{"compound": "tetragonal Pt4Ag5", "space_group": "I4/mmm", "method": "SevenNet-l3i5 (machine-learned potential)", "conventional cell volume [Å³]": 303.1, "number of atoms in the cell": 18}
{"compound": "tetragonal ZrCoNiSi2", "space_group": "I-4m2", "method": "r2SCAN", "cell volume V [Å³]": 135.6, "number of formula units Z": 2, "volume per atom [Å³]": 13.56}
{"compound": "BaMgCoGa2", "space_group": "P4/mmm", "method": "r2SCAN", "cell volume [Å³]": 108.7, "number of atoms in the cell": 5}
{"compound": "tetragonal ScRhIr2", "space_group": "P4/mmm", "method": "r²SCAN+rVV10", "unit-cell volume [Å³]": 59.24, "number of formula units Z": 1, "volume per atom [Å³]": 14.81}
{"compound": "high quartz (silica)", "method": "PBE", "conventional cell volume [Å³]": 126.2, "number of atoms in the cell": 9, "volume per atom [Å³]": 14.03}
{"compound": "monoclinic Zr2Ni2InSb", "space_group": "Pm", "method": "r2SCAN", "volume of the unit cell (Z = 4) [Å³]": 457.0}
{"compound": "tetragonal Cd2ZnTe3", "space_group": "I-4m2", "method": "r²SCAN+rVV10", "volume of the conventional unit cell (Z = 2) [Å³]": 389.5, "volume per atom [Å³]": 32.46}
{"compound": "tetragonal Ag4Al5", "space_group": "I4/mmm", "method": "r2SCAN", "cell volume (Z = 2) [Å³]": 297.4, "volume per atom [Å³]": 16.52}
{"compound": "W2CoNi", "space_group": "Pmm2", "method": "SevenNet-l3i5 (machine-learned potential)", "unit cell volume [Å³]": 53.01, "number of formula units Z": 1}
{"compound": "gray tin (tin)", "method": "PBEsol", "unit cell volume [Å³]": 279.9, "number of atoms in the cell": 8}
{"compound": "chalcopyrite magnesium germanium arsenide", "method": "HSE06", "cell volume V [Å³]": 395.2, "number of atoms in the cell": 16}
{"compound": "hexagonal Ti2Be2C3", "space_group": "P63/mmc", "method": "r2SCAN", "volume of the unit cell [Å³]": 124.5, "number of atoms in the cell": 14, "volume per atom [Å³]": 8.890}
{"compound": "rhombohedral YSc2InN4", "space_group": "R3m", "method": "PET-OMAD-S+D3(BJ) (machine-learned potential)", "cell volume V (hexagonal axes, Z = 3) [Å³]": 287.2}
{"compound": "orthorhombic Sc4SbS2", "space_group": "Cmcm", "method": "PBEsol", "unit-cell volume [Å³]": 552.3, "number of formula units Z": 4}
{"compound": "tetragonal BeCd3S4", "space_group": "I-42m", "method": "AM05", "cell volume [Å³]": 348.6, "number of formula units Z": 2}
{"compound": "cubic BaCaAuP", "space_group": "F-43m", "method": "WC", "cell volume V [Å³]": 415.5, "number of atoms in the cell": 16}
{"compound": "Hf6SnSi", "space_group": "Pm-3", "method": "PET-OMAD-S (machine-learned potential)", "volume of the unit cell [Å³]": 160.1, "number of formula units Z": 1}
{"compound": "monoclinic NiZrTa2O8", "space_group": "P2", "method": "PBE+U", "volume of the conventional unit cell (12 atoms) [Å³]": 142.6}
{"compound": "trigonal In2TeSe", "space_group": "P-3m1", "method": "SevenNet-0+D3(BJ) (machine-learned potential)", "unit-cell volume [Å³]": 260.5, "number of formula units Z": 2}
{"compound": "CuCl2", "space_group": "P4/mmm", "method": "LDA", "unit cell volume [Å³]": 69.50, "number of formula units Z": 1}
{"compound": "YScMn2CSi2", "space_group": "Cm", "method": "PBEsol", "volume of the unit cell (14 atoms) [Å³]": 202.3}
{"compound": "Mn4ZnC2As", "space_group": "P-6m2", "method": "r2SCAN", "unit cell volume [Å³]": 90.80, "number of formula units Z": 1, "volume per atom [Å³]": 11.35}
{"compound": "rhombohedral KOsF6 (potassium hexafluoroosmate(V))", "space_group": "R-3", "method": "vdW-DF-cx", "unit cell volume (hexagonal axes) [Å³]": 371.8, "number of formula units Z": 3, "volume per atom [Å³]": 15.49}
{"compound": "K4BaP2", "space_group": "R-3m", "method": "r2SCAN", "unit-cell volume (hexagonal axes) [Å³]": 695.7, "number of formula units Z": 3, "volume per atom [Å³]": 33.13}